[r²SCAN, against HSE06's band edges] BaLuCuSe3 (Cmcm), interstitial H: donor level below the CBM = 0.59 eV, acceptor ionization energy ΔEA from the valence band edge = 1.19 eV, deepest defect transition level, from the nearer of the VBM and CBM = 0.59 eV
[PBEsol+D3(BJ)] KAsSe₂ (No. 9), chlorine atom occupying a selenium lattice site (site 2 of 4), 1 in every 16 substituted (remark: doubtful: it includes the strain energy of another functional's geometry): substitution energy E_sub = -0.42 eV
[PBEsol+DMFT] Mg₆CrNiO₈ (No. 123), neutral missing oxygen atom (next to 2 Cr and 4 Mg), supercell of 32 atoms: largest lasting magnetic moment of any d shell in the paramagnetic regime = 4.159 μ_B, maximum equal-time d-shell moment = 4.261 μ_B
[r²SCAN] Na₂PtSe₂ (No. 36): splitting of the top two valence bands = 0.04 eV
[r²SCAN] GdRe₄Si₂ (No. 58), neutral missing rhenium atom, 4g (0.15, 0.39, 0), rhenium-rich growth: energy of formation = 2.85 eV
[r²SCAN] Rh6In2C (Fm-3m): nearest-neighbour Rh–C distance = 2.03 Å, nearest-neighbour Rh–In distance = 2.82 Å
[r²SCAN+rVV10] MnC6N2H4Br2 (P21): zz component of the Mn electric-field-gradient tensor in its principal axis system = -2.88 ×10²¹ V/m², Mn-site field-gradient asymmetry parameter = 0.21, Mn quadrupolar coupling constant CQ (absolute value) = 23.0 MHz, highest pure quadrupole resonance frequency of manganese = 6.83 MHz
[r²SCAN] Ti₄AuInC₂ (No. 187): DOS at the Fermi level (SOC included) = 0.73 per eV per atom
[r²SCAN+rVV10] TlTbP2Se6 (P21): phonon free energy Fph(50 K) = 31 meV per atom, phonon free energy Fph(100 K) = 24 meV per atom, phonon free energy Fph(200 K) = 0.0 meV per atom, phonon free energy Fph(298 K) = -35 meV per atom, phonon free energy Fph(600 K) = -184 meV per atom, phonon free energy Fph(1000 K) = -440 meV per atom
[r²SCAN+rVV10] a-N₁₉Si₈₁ (mass density 2.513 g cm⁻³) (remark: a learned potential made the glass): harmonic phonon specific heat at 100 K = 0.264 J/g·K, harmonic phonon specific heat at 150 K = 0.429 J/g·K, harmonic phonon specific heat at 200 K = 0.558 J/g·K, harmonic phonon specific heat at 250 K = 0.653 J/g·K, harmonic phonon specific heat at 300 K = 0.722 J/g·K, harmonic phonon specific heat at 400 K = 0.811 J/g·K
[r²SCAN+U] NaCa₃MgFeSi₄O₁₄ (No. 1): Weiss constant θ = -1.1 K
[r²SCAN+rVV10 shifted to the HSE06 gap] C₁₀H₁₀BCl₃CuF₄N₂S₂ (No. 2): threshold energy for direct absorption of 1 per micrometer = 3.01 eV, theoretical optical absorption onset relative to Eg = 0.01 eV, threshold energy for direct absorption of 10 per micrometer = 3.03 eV, direct contribution to the absorption coefficient at 589 nm = 0.00 per μm, maximum theoretical PV efficiency for a 0.5-micrometer-thick absorber (direct absorption only) = 2.5 %
[r²SCAN+U+rVV10] Na₂MnCl₆ (No. 148): ΔE_hull = 14 meV per atom, ρ_calc = 2.55 g/cm3
[r²SCAN] Ni₉ZnSi₂ (No. 123): avg. Bader charge (Ni) = -0.14 e, avg. Bader charge (Zn) = 0.32 e, avg. Bader charge (Si) = 0.46 e
[r²SCAN] AuReN₂(101) slab (No. 131): E_vac − EF = 5.28 eV
[GGA-PBEsol] V₇Re (No. 139): lowest zone-center optical phonon frequency (negative if imaginary) = 146.3 1/cm
[r²SCAN+rVV10] La3NSe3 (C2/m): splitting of the top two valence bands = 0.54 eV
[r²SCAN+rVV10 with HSE06 band edges] MgGa₂SnAs₄ (No. 121), lithium atom occupying a magnesium lattice site, growth conditions giving the lowest defect formation energy: formation energy (EF = Eg/2) = 0.42 eV
[GGA-PBEsol] W₂IrPt (No. 25), (1,1) superlattice: theoretical E_gap = 0.00 eV
[r²SCAN with HSE06 band edges] AlTaO4 (I41md), Al on Ta's site (remark: further charges may be stable): number of singly occupied orbitals in the -1 charge state = 1, number of singly occupied orbitals in the -2 charge state = 0.00
[r²SCAN+rVV10] C₁₀H₁₀CoF₆O₅ (No. 2): total magnetic moment per atom = 0.00 μ_B/atom
[r²SCAN+rVV10] PtF4 (Cmce): valence band DOS mass = 11 m0, Nv at 300 K = 9.5e+20 cm⁻³, splitting of the top two valence bands = 0.04 eV
[r²SCAN+rVV10 shifted to the HSE06 gap] NaCu₂ZrCl₈ (No. 2): long-wavelength refractive index = 2.12, ε∞ = 4.50, index of refraction at 589 nm = 1.88, birefringence in the long-wavelength limit = 0.475, optical birefringence at 589 nm = 0.306, threshold energy for direct absorption of 1 per micrometer = 1.01 eV
[r²SCAN+rVV10] Se (No. 164): total magnetic moment per atom = 0.00 μ_B/atom
[r²SCAN] Sc₄In₃Ga (No. 123): absorptive part ε2 of the interband dielectric function averaged from 800 to 2500 nm = 26
[GGA-PBEsol] GaAlSb2 (R3m): ρ_calc = 4.89 g/cm3, E_compound − E_competing phases = 3 meV per atom
[HSE06+SOC] PbO (Pnma), electrons: Seebeck coefficient at 300 K and a carrier concentration of 1e+18 cm⁻³ = -436 μV K⁻¹, Seebeck coefficient at 300 K and a carrier concentration of 1e+19 cm⁻³ = -247 μV K⁻¹, Seebeck coefficient at 300 K and a carrier concentration of 1e+20 cm⁻³ = -104 μV K⁻¹, Seebeck coefficient at 300 K and a carrier concentration of 1e+21 cm⁻³ = -24 μV K⁻¹
[r²SCAN+rVV10] C₁₄H₂₄N₂O₁₆S₂ (No. 2): avg. Bader charge (C) = 0.29 e, avg. Bader charge (H) = 0.48 e, avg. Bader charge (O) = -1.30 e, avg. Bader charge (N) = -0.83 e, avg. Bader charge (S) = 3.38 e
[r²SCAN+U] SrZnCr(PO₄)₂ (No. 2): K/G = 2.09, longitudinal sound velocity vL = 5.87 km/s, transverse acoustic velocity = 3.17 km/s, average acoustic velocity = 3.54 km/s, θ_Debye = 461 K, κ_min = 1.3 W/m-K
[HSE] Ga₄As₃P(210) slab (No. 215), a half-occupied layer of As termination above 2 Ga, from the bulk band edges: surface ionization energy = 5.36 eV
[r²SCAN+rVV10 shifted to the HSE06 gap] Na2Ir(OH)6 (P-1): refractive index (589 nm, 38° from c) = 1.78, refractive index at 589 nm in a direction 17° from the b axis = 1.87, index of refraction at 46° to the a-axis for a wavelength of 589 nm = 1.92
[r²SCAN+SOC] double perovskite La₂MgPtO₆, holes: maximum power factor divided by relaxation time at 300 K = 5.0 ×10¹⁰ W/(m K² s), maximum power factor divided by relaxation time at 600 K = 8.1 ×10¹⁰ W/(m K² s), maximum power factor divided by relaxation time at 900 K = 8.4 ×10¹⁰ W/(m K² s)